First-principles data

compound, space group, method, result
TaC, F-43m, LDA, volume of the unit cell 107.9 Å³; number of atoms in the cell 8; volume per atom 13.49 Å³
Ge2BiSb3Te8, Cm, rev-vdW-DF2, volume of the unit cell (28 atoms) 883.3 Å³; volume per atom 31.55 Å³
NaBTeO5, Pna2_1, r²SCAN, volume of the unit cell (64 atoms) 739.2 Å³
Cd4Cl3FAt4, I-42m, HSE06+D3, volume of the unit cell 710.3 Å³; number of formula units Z 2